DFT results

With r2SCAN, we obtain for Li2SrSiO4 (space group P3121) (at 300 K) a cutoff frequency for 50% of the phonon heat transport in 100 nm grains of 79 cm^-1 and a cutoff frequency for 90% of the phonon heat transport in 100 nm grains of 228 cm^-1.

With r2SCAN, we obtain for CuYOSe (space group P4/nmm, no. 129) an Y-site V_zz of 7.48 ×10²¹ V/m², an Y quadrupolar asymmetry parameter η_Q of 0.00, a Cu-site V_zz of -0.59 ×10²¹ V/m², a Cu quadrupolar asymmetry parameter η_Q of 0.00, a Cu NQCC (absolute value) of 3.12 MHz and a highest NQR transition frequency for Cu of 1.56 MHz.

With r2SCAN with HSE06 band edges, we obtain for Ta on Mo's site in MoO3 (space group Pna21) an unpaired electron count at charge +2 of 1, an unpaired electron count at charge +1 of 0.00 and an unpaired electron count at charge -1 of 0.00.

With WC, we obtain for GaLaSe2 (space group R-3m, no. 166) a V/N of 29 Å³/atom.

Calculations on Np2S3 (space group Pnma, no. 62) with r2SCAN yield a spontaneous magnetization of 0.81 T and a spin polarization at the Fermi level of 77 %.

With HSE06 + SOC, we obtain for CuAl3P2Se2 (space group P-4m2) an a-axis electrical conductivity per relaxation time σ/τ of the undoped material at 900 K of 0.00015 ×10¹⁸ per Ω m s and a σ_c/τ (undoped, 900 K) of 3e-05 ×10¹⁸ per Ω m s.

Calculations on Ti6BN3 (space group P21/m, no. 11) with r2SCAN yield an interband contribution to ε_2 at 3 eV of 15 and an interband contribution to ε_2 at 5 eV of 8.7.

Calculations on Sn2Pd6Ge (space group P-6, no. 174) with r2SCAN yield a bulk modulus K of 144 GPa.